Formula & Symmetry & Functional & Remark & Result \\
\hline
Ti₂TaGe₂Si₄ & No. 3 & SevenNet-l3i5 (machine-learned potential) & - & volume of the conventional unit cell 135.0 Å³; number of formula units Z 1 \\
lithium iron phosphide (Li₄FeP₂) & No. 71 & MACE-MPA-0 (machine-learned potential) & - & volume of the conventional unit cell 294.1 Å³; number of formula units Z 2 \\
Fe2MnPd3Ni2 & Pmmm & MACE-MPA-0 (machine-learned potential) & not the ground state & conventional cell volume (8 atoms) 107.9 Å³ \\
lutetium iridium oxide (Lu₃IrO) & No. 167 & SevenNet-0 (machine-learned potential) & - & unit cell volume (hexagonal axes) 556.5 Å³; number of formula units Z 6 \\
AlGa₂AsTe₂S & No. 8 & DFT-r2SCAN & - & cell volume V 379.4 Å³; number of atoms in the cell 14 \\
In₃AsSe₃ & No. 25 & r2SCANh & - & volume of the unit cell 209.2 Å³; number of atoms in the cell 7 \\
intermetallic Au₂AlGa₃ & No. 224 & DFT-PBEsol & - & cell volume 220.8 Å³; number of formula units Z 2 \\
Ti2O2N & C2/m & DFT-r2SCAN & - & unit-cell volume (Z = 4) 212.0 Å³ \\
ordered Ta₀.₅Nb₀.₅Bi & No. 8 & r2SCAN+SOC & - & unit cell volume 366.4 Å³; number of atoms in the cell 16; volume per atom 22.90 Å³ \\
rock-salt ZrN & No. 225 & MACE-MPA-0 (machine-learned potential) & - & cell volume 97.95 Å³; number of atoms in the cell 8 \\
thulium chromium carbide (TmCr₄C) & No. 191 & DFT-PBE & - & volume of the unit cell (12 atoms) 155.0 Å³; volume per atom 12.92 Å³ \\
NaO2 & Pnnm & DFT-HSE06 & - & unit cell volume 82.26 Å³; number of atoms in the cell 6; volume per atom 13.71 Å³ \\
C₁₈H₁₇FN₂O & No. 2 & r2SCAN+rVV10 & - & unit cell volume 719.2 Å³; number of formula units Z 2 \\
anti-Ruddlesden–Popper Ca₄As₂O & No. 139 & MACE-MPA-0 (machine-learned potential) & - & unit cell volume 325.7 Å³; number of atoms in the cell 14 \\
hafnium indium carbide (Hf₂InC) & No. 166 & DFT-r2SCAN & - & unit cell volume (hexagonal axes, 12 atoms) 210.8 Å³; volume per atom 17.57 Å³ \\
Ag2OF & P21/c & DFT-r2SCAN & - & cell volume V (16 atoms) 224.5 Å³ \\
Y2CoIr2Pd & C2/m & DFT-PBEsol & not the ground state & unit cell volume (Z = 2) 203.0 Å³ \\
lanthanum iridium bromide (La₂Ir₂Br) & No. 187 & r2SCAN+rVV10 & - & cell volume V 134.8 Å³; number of formula units Z 1 \\
Nowotny–Juza MgLiAs & - & DFT (LDA) & - & unit cell volume (Z = 4) 224.5 Å³ \\
Tl3NSe3 & R3m & DFT (LDA) & - & cell volume (hexagonal axes, 21 atoms) 501.9 Å³ \\
CuPdP & P4/nmm & DFT-r2SCAN & - & unit cell volume (6 atoms) 81.62 Å³; volume per atom 13.60 Å³ \\
GeO & No. 225 & DFT (LDA) & - & conventional cell volume 100.3 Å³; number of formula units Z 4; volume per atom 12.54 Å³ \\
CsNa2PS4 & I-42m & DFT-r2SCAN & - & volume of the conventional unit cell (Z = 2) 437.0 Å³; volume per atom 27.31 Å³ \\
MnS & P-3m1 & r2SCAN+rVV10 & - & unit cell volume (4 atoms) 80.12 Å³ \\
Ga4SeTe5 & Imm2 & DFT-r2SCAN & - & unit cell volume 517.5 Å³; number of atoms in the cell 20 \\
uranium ruthenium silicide (URuSi) & No. 62 & DFT-r2SCAN & - & unit cell volume 214.1 Å³; number of atoms in the cell 12; volume per atom 17.84 Å³ \\
GaAl₃Zn₄Rh₄Ir₄ & No. 111 & PET-OMAD-S (machine-learned potential) & - & unit cell volume 211.9 Å³; number of formula units Z 1 \\
rubidium barium chromium hydride (RbBaCrH₆) & No. 216 & DFT-r2SCAN & - & volume of the unit cell (36 atoms) 547.2 Å³ \\
intermetallic TaVCo₂Sn₂ & No. 6 & DFT-r2SCAN & - & unit cell volume (24 atoms) 399.6 Å³ \\
vanadium ruthenium iridium oxide (VRu₂IrO₈) & No. 6 & DFT (LDA) & - & volume of the conventional unit cell (12 atoms) 119.5 Å³ \\
intermetallic NiCuAl & No. 74 & MACE-MPA-0 (machine-learned potential) & - & unit-cell volume 153.8 Å³; number of formula units Z 4 \\
intermetallic Hf₅Ru₄Co & No. 123 & DFT-PBEsol & - & unit cell volume (10 atoms) 162.4 Å³ \\